Computed values

Compound, Symmetry, Case, Method, Remark, Result, observed
Pt5AgZn6 intermetallic, Cmmm, "(010) facet, 6.0 Å film", HSE06 hybrid DFT, -, theoretical band gap 0.00 eV, -
thorium ruthenium boride ThRu3B2, P6/mmm, -, r2SCAN meta-GGA, -, mean Bader basin volume (Th) 19.2 Å³; mean Bader basin volume (Ru) 15.2 Å³; mean Bader basin volume (B) 8.1 Å³, -
calcium europium iridium oxide CaEu2IrO6, P21/c, -, r2SCAN meta-GGA, -, mean Bader basin volume (Ca) 10.8 Å³; mean Bader basin volume (Eu) 16.0 Å³; mean Bader basin volume (Ir) 11.4 Å³; mean Bader basin volume (O) 13.0 Å³, -
SrVTeO6, P-31c, -, r2SCAN shifted to the HSE06 gap, -, refractive index at long wavelengths 1.92; electronic permittivity 3.67; refractive index at 589 nm 1.97; birefringence at long wavelengths 0.132; birefringence at 589 nm 0.165; Abbe number 21, -
C13H14N4S, Pc, -, r2SCAN+rVV10 shifted to the HSE06 gap, -, onset of direct absorption at 1 per μm 4.15 eV; theoretical onset above band gap 0.00 eV; onset of direct absorption at 10 per μm 4.16 eV; direct absorption at 589 nm 0.00 per μm; efficiency of an ideal solar cell 0.5 μm thick by direct absorption 0.0 %, -
SrCuIn2 intermetallic, Cmcm, -, r2SCAN meta-GGA, -, volume 24.6 Å³/atom, -
strontium bismuth oxide SrBi2O4, C2/m, -, DFT-LDA, -, mean electron mass 0.44 m_e, -
beta1-NiZn, -, -, r2SCAN meta-GGA, -, field gradient Vzz (Ni) 0.12 ×10²¹ V/m²; field gradient's asymmetry (Ni) 0.00; quadrupole coupling size (Ni) 0.473 MHz; highest NQR line (Ni) 0.236 MHz; field gradient Vzz (Zn) 0.36 ×10²¹ V/m²; field gradient's asymmetry (Zn) 0.00, -
Ni4Au5, I4/mmm, -, r2SCAN meta-GGA, -, density of states within about 0.2 eV of the Fermi level 1.006 states/eV per atom; largest spin moment on one atom 0.518 μB, -
strontium gallium oxide Sr5Ga6O14, P21/c, Os_Sr center, the study of a defect in HSE06 (with r2SCAN's lattice and size correction), -, "defect's donor level by HSE06, below the conduction-band bottom 1.91 eV; defect's acceptor level by HSE06, above the valence-band top 4.06 eV; defect's deepest level by HSE06, from the nearer band edge 1.91 eV", -
CuAl2-type AgIn2, -, "Y_In center, 1 in 16", DFT (PBEsol), -, substitution energy -1.18 eV, -
Ca2Pt2Ga intermetallic, C2/c, -, r2SCAN meta-GGA, without LO-TO splitting, top optical phonon 236 cm-1, -
Sr2Mg6Ag3 intermetallic, P-62m, -, r2SCAN meta-GGA, -, field gradient Vzz (Sr) -0.49 ×10²¹ V/m²; field gradient's asymmetry (Sr) 0.00; quadrupole coupling size (Sr) 3.64 MHz; highest NQR line (Sr) 0.606 MHz; field gradient Vzz (Ag) -3.04 ×10²¹ V/m²; field gradient's asymmetry (Ag) 0.59, -
barium lutetium bismuth oxide Ba2LuBiO6, R-3, -, r2SCAN meta-GGA, without LO-TO splitting, top optical phonon 687 cm-1, -
rubidium thallium manganese chloride Rb2TlMn2Cl7, I4/mmm, -, r2SCAN+U+rVV10, -, "sizes of spin moments (with spin-orbit coupling, Mn) 4.43 μB", -
TiTa14Nb intermetallic, Cmmm, -, r2SCAN meta-GGA, -, interband ε2 (3 eV) 15; interband ε2 (5 eV) 16, -
V3Re2Al, P4/mmm, -, PET-OMat-S (machine-learned potential), -, elastic constant C44 108.6 GPa; Poisson's ratio (Hill average) 0.297; longitudinal speed of sound in a polycrystal 5.640 km/s; transverse speed of sound in a polycrystal 3.032 km/s; elastic Debye temperature 417.2 K, -
ordered TiGe1.5Si0.5, Pmma, (112) facet, DFT (PBEsol), -, work function 4.38 eV, -
palladium chromium tantalum selenide PdCr2Ta4Se12, C2/m, -, r2SCAN+rVV10, -, net moment 0.33 μB/atom, -
TiCo3 intermetallic, R-3m, -, r2SCAN meta-GGA, -, states at the Fermi level per eV per atom of its element (Ti 3d) 0.42; states at the Fermi level per eV per atom of its element (Co 3d) 0.78, -
a-(SiO2)0.857(Na2O)0.143, -, -, r2SCAN+rVV10, a learned potential made the glass; this method failed its lab check; its conductivities tend to be low, Allen-Feldman thermal conductivity at 300 K 0.881 W/(m K); thermal diffusivity at 300 K 0.471 mm²/s, -
ScFe6Al6, Immm, -, r2SCAN meta-GGA, -, bulk modulus 128 GPa, -
Zn2SiO4-II, -, -2% uniaxial strain along [001], DFT-LDA, -, theoretical smallest direct gap 2.983 eV, "unstrained Zn2SiO4 (willemite, R-3): band gap 5.4 eV"
Tb2Pd2Sn intermetallic, P4/mbm, -, r2SCAN meta-GGA, -, resistivity times mean free path along worst axis 20.4 ×10⁻¹⁶ Ω m², -